Computed values

[r2SCAN] cubic CrAg3O4F (P-43m, cubic): powder d_eff = 11.1 pm/V, maximum SHG coefficient d for parallel pump and harmonic polarizations = 15.1 pm/V, optical index n = 2.346, nonlinear optical Miller delta δM = 0.121 pm/V
[r2SCAN] orthorhombic SrAl4S7 (strontium aluminum sulfide) (Pmn21, orthorhombic): powder d_eff = 2.37 pm/V, maximum SHG coefficient d for parallel pump and harmonic polarizations = 5.12 pm/V, nonlinear optical Miller delta δM = 0.063 pm/V
[r2SCAN] KSmP2S6 (P21): powder d_eff = 3.10 pm/V, maximum SHG coefficient d for parallel pump and harmonic polarizations = 6.19 pm/V, nonlinear optical Miller delta δM = 0.061 pm/V
[r2SCAN] tetragonal AgCNH2S2 (I-42d, tetragonal): powder d_eff = 9.54 pm/V, maximum SHG coefficient d for parallel pump and harmonic polarizations = 13.0 pm/V, nonlinear optical Miller delta δM = 0.146 pm/V
[r2SCAN] trigonal ZnO (zinc oxide) (P3m1, trigonal): powder d_eff = 14.0 pm/V, maximum SHG coefficient d for parallel pump and harmonic polarizations = 24.0 pm/V, nonlinear optical Miller delta δM = 0.339 pm/V
[r2SCAN] Lu2(CN2)3 (R32): powder d_eff = 2.53 pm/V, maximum SHG coefficient d for parallel pump and harmonic polarizations = 3.67 pm/V, nonlinear optical Miller delta δM = 0.136 pm/V
[r2SCAN] orthorhombic Mg3MoN4 (magnesium molybdenum nitride) (Pmn21, orthorhombic): powder d_eff = 4.38 pm/V, maximum SHG coefficient d for parallel pump and harmonic polarizations = 5.13 pm/V, nonlinear optical Miller delta δM = 0.075 pm/V
[r2SCAN] monoclinic ordered AgTe0.5S1.5 (Cc, monoclinic): powder d_eff = 35.5 pm/V, maximum SHG coefficient d for parallel pump and harmonic polarizations = 56.5 pm/V, nonlinear optical Miller delta δM = 0.109 pm/V
[r2SCAN] orthorhombic Be4Si2O9H2 (Cmc21, orthorhombic): powder d_eff = 0.31 pm/V, maximum SHG coefficient d for parallel pump and harmonic polarizations = 0.50 pm/V, nonlinear optical Miller delta δM = 0.080 pm/V
[r2SCAN] monoclinic Pb5Zr3Ti2O15 (lead zirconium titanium oxide) (Cm, monoclinic): powder d_eff = 6.96 pm/V, maximum SHG coefficient d for parallel pump and harmonic polarizations = 12.3 pm/V, nonlinear optical Miller delta δM = 0.061 pm/V
[r2SCAN] tetragonal Ti3Pd4Sb4 (titanium palladium antimonide) (I-42m, tetragonal): powder d_eff = 43.0 pm/V, maximum SHG coefficient d for parallel pump and harmonic polarizations = 58.7 pm/V, nonlinear optical Miller delta δM = 0.006 pm/V